At the r²SCAN level, KNbCl3 [P63/mmc] shows a density of 3.06 g/cm³, an energy above competing phases of 148 meV/atom and a cohesive energy of 3.89 eV/atom.